DFT results

According to r²SCAN+rVV10, cubic Au3 Te4 Ti1 (P-43m) has a volume of the unit cell of 233.2 Å³ and a number of formula units Z of 1.

At the DFT-LDA level, ScZnGaO4 (R3m) shows a volume of the unit cell (hexagonal axes, 21 atoms) of 229.9 Å³.

At the r²SCAN+U level, monoclinic Cr1 O4 Os1 (P21/c) shows a volume of the unit cell (Z = 2) of 125.2 Å³ and a volume per atom of 10.43 Å³.

At the GGA-PBEsol level, monoclinic Cr1 O12 W3 (Cm) shows a volume of the unit cell (32 atoms) of 435.9 Å³ and a volume per atom of 13.62 Å³.

At the r2SCAN meta-GGA level, orthorhombic Ir1 O5 Ru2 (Pmn21) shows a volume of the unit cell (80 atoms) of 865.6 Å³.

At the r²SCAN+U level, Ba16Mn8O25 (P2) shows a volume of the unit cell of 862.4 Å³ and a number of atoms in the cell of 49.

At the GGA-PBEsol level, monoclinic Ba4 Lu1 O10 Y3 (Cm) shows a volume of the unit cell of 645.9 Å³ and a number of formula units Z of 2.

At the HISS level, TaCo (Pm-3m) (remark: not the ground state) shows a volume of the unit cell of 29.35 Å³ and a number of formula units Z of 1.